Computed values

Formula  Space group  Theory  Remark  Magnetic moment [μB per formula unit]
Fe3Cu3Se4  Cm, no. 8  revTPSS  another spin order may be lower  7.22
TaSeCl  C2/m, no. 12  vdW-DF-cx  -  0.00
K2CrO3  Cmce  PBE+U  -  0.00
KC6  P6/mmm  r²SCAN  -  0.00